First-principles data

Q: What does HSE give for N_{C}–N_{C} in diamond (C)?
A: The magnetic moment (q = +1) is 1 μ_B and the magnetic moment (q = 0) is 0 μ_B.